DFT results

Crystal	Space group	Case	Theory	Remark	Result	lab value
Fm-3m Pt(111) on P63/mmc WSe2(0001)	-	-	r2SCAN+rVV10	this method failed a lab check: work of separation	interfacial work of separation 1.04 J/m²	-
La2Ir2In	Immm, no. 71	-	DFT-r2SCAN	-	EFG tensor eigenvalue V_zz for La -9.15 ×10²¹ V/m²; η of the EFG at La 0.79; magnitude of the La quadrupole coupling constant 45.6 MHz; max. NQR freq. (La) 9.11 MHz; EFG tensor eigenvalue V_zz for In 17.5 ×10²¹ V/m²; η of the EFG at In 0.43	-
CdSc2Se4	Fd-3m	Cd on Sc's site	r2SCAN+rVV10 with HSE06 band edges	-	acceptor ionization energy (0/-) 0.04 eV; E_CBM - E(0/-) 1.31 eV	-
Cmc21 Rb2Se3(010) on Fd-3m Co3O4(100)	-	-	r2SCAN+rVV10	-	interfacial work of separation 0.94 J/m²; closest atomic contact across the interface 2.36 Å; interface dipole (ID) -3.24 eV	-
AgBi2F8	C2/m, no. 12	-	DFT-HSE06	-	computed E_g (direct) 2.21 eV; computed energy gap including spin-orbit interaction 2.13 eV	-
In3GaP4	P-43m	-	DFT-r2SCAN	-	maximum longitudinal piezoelectric coefficient e_33* 0.04 C m⁻²; effective d_33 along the optimum direction 0.4 pC/N; largest shear piezoelectric modulus d 0.7 pC/N; magnitude of the hydrostatic piezoelectric coefficient d_h 0.0 pC/N; effective g_33 along the optimum direction 3.6 mV m/N; (k_t²)_max 0.0 %	-
potassium hexafluorohafnate	Fm-3m, no. 225	-	DFT-HSE06	-	computed E_g (direct) 9.32 eV	-
NaLiPdF6	P42nm	-	DFT-r2SCAN	-	formation enthalpy -2.25 eV atom⁻¹	-
wurtzite zinc sulphide	-	-	DFT-HSE06	-	computed largest E_g near the Fermi energy 3.444 eV; computed HOMO-LUMO gap 3.444 eV	band gap = 3.91 eV (2H, 2 K, gap at Gamma)
TiNbCrIr	F-43m, no. 216	-	DFT-r2SCAN	-	V/N 14.8 A^3/atom	-
rhombohedral MoB2(10-11)/monoclinic Zn3Mo2O9(001) interface	-	-	r2SCAN+rVV10	this method failed a lab check: work of separation	interfacial work of separation 1.81 J/m²	-
LiNb2O5	Cmcm, no. 63	-	DFT-r2SCAN	-	minimum niobium–oxygen bond distance d_min 1.84 Å; minimum lithium–oxygen bond distance d_min 1.94 Å	-
Li2CdI4	I-4, no. 82	-	DFT-HSE06	-	computed band gap E_g 3.96 eV	-
Li3YBi2	P-3m1	-	r2SCAN + spin-orbit coupling	The undoped crystal's own electrons and holes change the coefficient by 10 μV/K or more up to 10²⁰ per cm³ at 300 K, up to 10²⁰ at 600 K and up to 10²⁰ at 900 K, and the second set's often at heavier doping and lower temperature too. Those values, of which some even have their sign reversed, hang on the overlap, and on giving electrons and holes the same relaxation time. r2SCAN can close a real gap. HSE06 gives these bands no gap	undoped electrical conductivity over relaxation time at 300 K 28 ×10¹⁸ per Ω m s; undoped electrical conductivity over relaxation time at 600 K 30 ×10¹⁸ per Ω m s; undoped electrical conductivity over relaxation time at 900 K 35 ×10¹⁸ per Ω m s	-
Ca2Al2Sn2O9	Pbcn, no. 60	Al monovacancy (VAl)	DFT-HSE06	-	E(2-/3-) - E_VBM 3.14 eV; E_CBM - E(2-/3-) 1.69 eV	-
Eu(NO3)3	P21/c	-	r2SCAN+rVV10	-	shear modulus μ 12.0 GPa; Young's modulus 30.9 GPa; Poisson's ratio (μ) 0.28; calculated density 3.38 g/cm3; incompressibility K 22.1 GPa; universal elastic anisotropy (A_U) 1.7	-
CaPd6Sn4	P-6m2, no. 187	-	DFT-r2SCAN	-	orbital-resolved DOS at E_F for Ca 3d (eV⁻¹ per Ca atom) 0.32; orbital-resolved DOS at E_F for Pd 4d (eV⁻¹ per Pd atom) 0.18; orbital-resolved DOS at E_F for Sn 5s (eV⁻¹ per Sn atom) 0.037; orbital-resolved DOS at E_F for Sn 5p (eV⁻¹ per Sn atom) 0.35	-
Tl5GaS4	Pmmn, no. 59	-	r2SCAN+rVV10	-	energy above the hull (EAH) 51 meV atom⁻¹; E_coh 3.22 eV atom⁻¹; calculated density 7.00 g/cm3; E_form (SOC) -0.450 eV atom⁻¹	-
4H-silicon carbide	-	vanadium dopant on a Si site adjacent to a Si monovacancy	DFT-HSE06	V_Si–v_Si(+1) can rearrange into a lower defect; V_Si–v_Si can rearrange into a lower defect; shallow levels aren't counted	maximum stable defect charge q 1 e	-
HfZrIn	P4/nmm	-2.4% biaxial strain in the (110) plane	DFT-r2SCAN	-	lowest optical phonon frequency at Γ (imaginary shown as negative) 74.11 cm-1	-
AlSiON glass (38 at.% Al, 4.2 at.% Si, 42.1 at.% O and 15.6 at.% N)	-	-	r2SCAN+rVV10	a learned potential made the glass	average Al Born effective charge Z* 2.72 e; average N Born effective charge Z* -2.21 e; average O Born effective charge Z* -1.94 e; average Si Born effective charge Z* 3.11 e	-
BiAt	C2/m, no. 12	Pb dopant on a Bi site (PbBi) (5-fold site), site fraction 1/12	DFT (LDA)	doubtful: it includes the strain energy of another functional's geometry	substitutional energy -0.05 eV	-
RbPb2Br5	I4/mcm	-	r2SCAN and r2SCAN+rVV10	-	ε_inf 4.54; ε_ion 24.8; RI 2.13; birefringence δ 0.257; below-gap reflectance 0.130; optical polarizability 32.8 Å³ per formula unit	-
Au2SnSb	Pmmm, no. 47	-	DFT-r2SCAN	-	(ρλ)_max (worst transport axis) 8.52 ×10⁻¹⁶ Ω m²	-